[HSE06] Mo2Ta2CN (P-3m1), (10-10) face, 13.4 Å thick film: density of states within about 0.2 eV of the Fermi level = 0.508 states/eV per atom
[r²SCAN+U] zinc iron rhodium oxide (ZnFeRhO4) (Imma), evaluated at temperature T = 600 K: frequency below which heat is carried (50%) = 66 cm-1, frequency below which heat is carried (90%) = 189 cm-1